{"compound": "MgIn3", "space_group": "Pm-3m", "method": "GGA-PBE", "density [g/cm³]": 6.033, "mean distance to the nearest neighbour [Å]": 3.298, "lattice constant a [Å]": 4.665, "mean distance from the In site to its 12 nearest neighbours [Å]": 3.298, "observed": "a = 4.6 Å (L1_2 (AuCu3 type))"}
{"compound": "LiGaO2", "space_group": "I41/amd", "method": "r2SCAN+rVV10", "remark": "doubtful: it includes the strain energy of another functional's geometry", "formation energy [eV/atom]": -2.3}
{"compound": "ordered Ge0.125Si0.875C", "space_group": "P3m1, trigonal", "system": "+2% [0001] uniaxial strain", "method": "r2SCAN+rVV10", "remark": "doubtful: the result may have an error that comes from the set-up or the analysis", "mean electron effective mass [m_e]": 0.35}
{"compound": "Na2NiGe", "space_group": "Cmcm, orthorhombic", "method": "r2SCAN meta-GGA", "largest atomic moment [μB]": 0.55, "magnetisation [T]": 0.00, "size of the spin polarisation at Fermi level [%]": 0.0, "lead of parallel spins over the best other order [meV per magnetic atom]": -21}